crystal & space group & functional & result \\
\hline
Sr4PbCeO8 & P2/m & DFT (r2SCAN) & conventional cell volume (14 atoms) 224.4 Å³; volume per atom 16.03 Å³ \\
hexagonal AgYO2 & P6_3/mmc & DFT (r2SCAN) & conventional cell volume (8 atoms) 131.9 Å³ \\
monoclinic Ni4Pt2Pd & C2/m & PET-OMat-S (machine-learned potential) & conventional cell volume 181.2 Å³; number of atoms in the cell 14; volume per atom 12.94 Å³ \\
trigonal BiGeTe3 & P-31m & r²SCAN+rVV10 & conventional cell volume 340.4 Å³; number of atoms in the cell 10 \\
rhombohedral Ag2LaMg & R-3m & hybrid DFT (HSE06) & conventional cell volume (hexagonal axes) 293.0 Å³; number of atoms in the cell 12 \\
monoclinic TaInF8 & P2_1/c & r²SCAN+rVV10 & conventional cell volume (Z = 4) 626.8 Å³; volume per atom 15.67 Å³ \\
Ca2AuSi & P21/m & DFT (r2SCAN) & conventional cell volume 199.8 Å³; number of formula units Z 2 \\
double perovskite UMgBa2O6 & - & DFT (r2SCAN) & conventional cell volume (Z = 4) 590.8 Å³ \\
monoclinic ZnMgSi2N4 & Pc & r²SCAN+rVV10 & conventional cell volume 166.1 Å³; number of atoms in the cell 16; volume per atom 10.38 Å³ \\
TiIrCo4 & F-43m & MACE-MPA-0 (machine-learned potential) & conventional cell volume 294.2 Å³; number of formula units Z 4; volume per atom 12.26 Å³ \\
CaLaPt8B2 & P6/mmm & DFT (r2SCAN) & conventional cell volume 196.7 Å³; number of atoms in the cell 12 \\
trigonal Pt3MnTl2S6 & P-3m1 & DFT (r2SCAN) & conventional cell volume 262.7 Å³; number of atoms in the cell 12; volume per atom 21.89 Å³ \\
cubic CdO (cadmium monoxide) & Fm-3m & B3LYP & conventional cell volume 108.1 Å³; number of atoms in the cell 8; volume per atom 13.51 Å³ \\
trigonal MgLiNaS2 & P3m1 & hybrid DFT (HSE06) & conventional cell volume (Z = 1) 97.60 Å³ \\
rhombohedral Co3Fe3Si2 & R3m & DFT (r2SCAN) & conventional cell volume (hexagonal axes, Z = 3) 259.7 Å³ \\
cubic TlCuRb2F6 & Fm-3m & DFT-PBEsol & conventional cell volume (40 atoms) 652.4 Å³ \\